Al4Ag6Ca in P-6m2 by r²SCAN => convex hull distance ΔE_hull 78 meV/atom, cohesive energy (E_coh) 3.18 eV/atom, density of states at the Fermi level 0.35 per eV per atom, unenhanced Sommerfeld coefficient γ 9.1 mJ/(mol K²), crystal density 6.46 g/cm^3
SnIrNiZr in F-43m by r²SCAN => convex hull distance ΔE_hull 135 meV/atom, cohesive energy (E_coh) 5.73 eV/atom, density of states at the Fermi level 0.72 per eV per atom, unenhanced Sommerfeld coefficient γ 6.84 mJ/(mol K²), crystal density 11.56 g/cm^3, energy of formation including the spin-orbit interaction -0.541 eV/atom
CoK2I5 in I4mm by r²SCAN+U+rVV10 => convex hull distance ΔE_hull 114 meV/atom, density of states at the Fermi level 0.11 per eV per atom, unenhanced Sommerfeld coefficient γ 2.16 mJ/(mol K²), crystal density 4.02 g/cm^3, energy of formation including the spin-orbit interaction -0.838 eV/atom
Sn2PdTi6 in P-62m by r²SCAN => convex hull distance ΔE_hull 63 meV/atom, cohesive energy (E_coh) 4.65 eV/atom, density of states at the Fermi level 0.65 per eV per atom, unenhanced Sommerfeld coefficient γ 13.68 mJ/(mol K²), crystal density 6.39 g/cm^3, energy of formation including the spin-orbit interaction -0.348 eV/atom
Ni3Ti-type Pd3Zr by r²SCAN => convex hull distance ΔE_hull 0.0 meV/atom, cohesive energy (E_coh) 5.34 eV/atom, density of states at the Fermi level 0.19 per eV per atom, unenhanced Sommerfeld coefficient γ 1.84 mJ/(mol K²), crystal density 10.65 g/cm^3
AlGaZn2Ca in I-4m2 by r²SCAN => convex hull distance ΔE_hull 25 meV/atom, cohesive energy (E_coh) 2.65 eV/atom, density of states at the Fermi level 0.34 per eV per atom, unenhanced Sommerfeld coefficient γ 4.00 mJ/(mol K²), crystal density 4.73 g/cm^3
NiCuSeS in R3m by r²SCAN => convex hull distance ΔE_hull 65 meV/atom, cohesive energy (E_coh) 3.79 eV/atom, density of states at the Fermi level 0.69 per eV per atom, unenhanced Sommerfeld coefficient γ 6.48 mJ/(mol K²), crystal density 5.33 g/cm^3
CuNiCa2P2 in P-6m2 by r²SCAN => convex hull distance ΔE_hull 7 meV/atom, cohesive energy (E_coh) 4.26 eV/atom, density of states at the Fermi level 0.28 per eV per atom, unenhanced Sommerfeld coefficient γ 3.90 mJ/(mol K²), crystal density 4.05 g/cm^3
Co2Fe2Y in I4/mmm by r²SCAN => convex hull distance ΔE_hull 137 meV/atom, cohesive energy (E_coh) 4.62 eV/atom, density of states at the Fermi level 0.56 per eV per atom, unenhanced Sommerfeld coefficient γ 6.55 mJ/(mol K²), crystal density 7.00 g/cm^3
Sc4Co2Pd in R-3m by r²SCAN => convex hull distance ΔE_hull 115 meV/atom, cohesive energy (E_coh) 4.58 eV/atom, density of states at the Fermi level 0.50 per eV per atom, unenhanced Sommerfeld coefficient γ 8.19 mJ/(mol K²), crystal density 5.39 g/cm^3
Au2Th3Si4 in C2/m by r²SCAN => convex hull distance ΔE_hull 0.0 meV/atom, cohesive energy (E_coh) 5.65 eV/atom, density of states at the Fermi level 0.26 per eV per atom, unenhanced Sommerfeld coefficient γ 5.58 mJ/(mol K²), crystal density 10.26 g/cm^3, energy of formation including the spin-orbit interaction -0.863 eV/atom
W6Fe6C in Fd-3m by r²SCAN => convex hull distance ΔE_hull 76 meV/atom, cohesive energy (E_coh) 6.37 eV/atom, density of states at the Fermi level 0.59 per eV per atom, unenhanced Sommerfeld coefficient γ 18.1 mJ/(mol K²), crystal density 14.4 g/cm^3, energy of formation including the spin-orbit interaction 0.056 eV/atom
Ir5WSc2B2 in P4/mbm by r²SCAN => convex hull distance ΔE_hull 70 meV/atom, cohesive energy (E_coh) 7.11 eV/atom, density of states at the Fermi level 0.51 per eV per atom, unenhanced Sommerfeld coefficient γ 12.1 mJ/(mol K²), crystal density 15.11 g/cm^3, energy of formation including the spin-orbit interaction -0.699 eV/atom
AgYLaCa in P4mm by r²SCAN => convex hull distance ΔE_hull 42 meV/atom, cohesive energy (E_coh) 3.38 eV/atom, density of states at the Fermi level 0.86 per eV per atom, unenhanced Sommerfeld coefficient γ 8.12 mJ/(mol K²), crystal density 4.96 g/cm^3
Rh4Sr3Sb4 in Immm by r²SCAN => convex hull distance ΔE_hull 25 meV/atom, cohesive energy (E_coh) 4.20 eV/atom, density of states at the Fermi level 0.57 per eV per atom, unenhanced Sommerfeld coefficient γ 14.9 mJ/(mol K²), crystal density 7.20 g/cm^3, energy of formation including the spin-orbit interaction -0.806 eV/atom
La2Rh in Pnma by r²SCAN => convex hull distance ΔE_hull 4 meV/atom, cohesive energy (E_coh) 5.05 eV/atom, density of states at the Fermi level 0.80 per eV per atom, unenhanced Sommerfeld coefficient γ 5.67 mJ/(mol K²), crystal density 7.41 g/cm^3
Sn3InBa4 in Pmm2 by r²SCAN => convex hull distance ΔE_hull 10 meV/atom, cohesive energy (E_coh) 3.33 eV/atom, density of states at the Fermi level 0.41 per eV per atom, unenhanced Sommerfeld coefficient γ 7.68 mJ/(mol K²), crystal density 5.22 g/cm^3, energy of formation including the spin-orbit interaction -0.790 eV/atom
LaCuZnIn in F-43m by r²SCAN => convex hull distance ΔE_hull 97 meV/atom, cohesive energy (E_coh) 3.28 eV/atom, density of states at the Fermi level 0.37 per eV per atom, unenhanced Sommerfeld coefficient γ 3.52 mJ/(mol K²), crystal density 7.60 g/cm^3
PtSr6Ba2 in Fm-3m by r²SCAN => convex hull distance ΔE_hull 5 meV/atom, cohesive energy (E_coh) 2.55 eV/atom, density of states at the Fermi level 0.70 per eV per atom, unenhanced Sommerfeld coefficient γ 14.76 mJ/(mol K²), crystal density 3.49 g/cm^3, energy of formation including the spin-orbit interaction -0.257 eV/atom
VZnSF5 in P-1 by r²SCAN => convex hull distance ΔE_hull 110 meV/atom, cohesive energy (E_coh) 4.19 eV/atom, density of states at the Fermi level 0.15 per eV per atom, unenhanced Sommerfeld coefficient γ 2.80 mJ/(mol K²), crystal density 2.57 g/cm^3
Rh5Pd in P4/mmm by r²SCAN => convex hull distance ΔE_hull 37 meV/atom, cohesive energy (E_coh) 5.18 eV/atom, density of states at the Fermi level 1.49 per eV per atom, unenhanced Sommerfeld coefficient γ 21.00 mJ/(mol K²), crystal density 12.35 g/cm^3
Cr3MnTl3Se8 in R-3m by r²SCAN => convex hull distance ΔE_hull 4 meV/atom, cohesive energy (E_coh) 3.39 eV/atom, density of states at the Fermi level 0.14 per eV per atom, unenhanced Sommerfeld coefficient γ 5.1 mJ/(mol K²), crystal density 6.57 g/cm^3, energy of formation including the spin-orbit interaction -0.687 eV/atom
Zr3Pt4 in R-3 by r²SCAN => convex hull distance ΔE_hull 34 meV/atom, cohesive energy (E_coh) 6.84 eV/atom, density of states at the Fermi level 0.49 per eV per atom, unenhanced Sommerfeld coefficient γ 8.05 mJ/(mol K²), crystal density 13.75 g/cm^3, energy of formation including the spin-orbit interaction -1.136 eV/atom
Zn9Mg2Y in R-3m by r²SCAN => convex hull distance ΔE_hull 11 meV/atom, cohesive energy (E_coh) 1.98 eV/atom, density of states at the Fermi level 0.34 per eV per atom, unenhanced Sommerfeld coefficient γ 9.7 mJ/(mol K²), crystal density 6.17 g/cm^3
CsCl-type TlTm by r²SCAN (remark: 4f levels left out) => convex hull distance ΔE_hull 23 meV/atom, density of states at the Fermi level 0.72 per eV per atom, unenhanced Sommerfeld coefficient γ 3.42 mJ/(mol K²), crystal density 11.97 g/cm^3, energy of formation including the spin-orbit interaction -0.438 eV/atom
Pd12AuIn3 in P4/mmm by r²SCAN => convex hull distance ΔE_hull 21 meV/atom, cohesive energy (E_coh) 4.12 eV/atom, density of states at the Fermi level 0.69 per eV per atom, unenhanced Sommerfeld coefficient γ 25.9 mJ/(mol K²), crystal density 11.91 g/cm^3, energy of formation including the spin-orbit interaction -0.377 eV/atom
Zr7Co2Au2 in Imm2 by r²SCAN => convex hull distance ΔE_hull 83 meV/atom, cohesive energy (E_coh) 5.40 eV/atom, density of states at the Fermi level 0.78 per eV per atom, unenhanced Sommerfeld coefficient γ 20.4 mJ/(mol K²), crystal density 8.64 g/cm^3, energy of formation including the spin-orbit interaction -0.310 eV/atom
SnInPd2Sr in P4/nmm by r²SCAN => convex hull distance ΔE_hull 1 meV/atom, cohesive energy (E_coh) 3.86 eV/atom, density of states at the Fermi level 0.55 per eV per atom, unenhanced Sommerfeld coefficient γ 6.50 mJ/(mol K²), crystal density 7.60 g/cm^3, energy of formation including the spin-orbit interaction -0.729 eV/atom
ZnPd6Sb in P4/mmm by r²SCAN => convex hull distance ΔE_hull 37 meV/atom, cohesive energy (E_coh) 3.94 eV/atom, density of states at the Fermi level 0.71 per eV per atom, unenhanced Sommerfeld coefficient γ 13.44 mJ/(mol K²), crystal density 11.15 g/cm^3, energy of formation including the spin-orbit interaction -0.363 eV/atom
GaZn3Au8Ca2 in C222 by r²SCAN => convex hull distance ΔE_hull 18 meV/atom, cohesive energy (E_coh) 3.25 eV/atom, density of states at the Fermi level 0.33 per eV per atom, unenhanced Sommerfeld coefficient γ 10.8 mJ/(mol K²), crystal density 12.43 g/cm^3, energy of formation including the spin-orbit interaction -0.490 eV/atom
Zr5Mn4Zn in P4/mmm by r²SCAN => convex hull distance ΔE_hull 105 meV/atom, cohesive energy (E_coh) 4.35 eV/atom, density of states at the Fermi level 0.63 per eV per atom, unenhanced Sommerfeld coefficient γ 14.9 mJ/(mol K²), crystal density 6.53 g/cm^3
NiY6As2 in P-62m by r²SCAN => convex hull distance ΔE_hull 88 meV/atom, cohesive energy (E_coh) 4.71 eV/atom, density of states at the Fermi level 0.52 per eV per atom, unenhanced Sommerfeld coefficient γ 10.98 mJ/(mol K²), crystal density 5.54 g/cm^3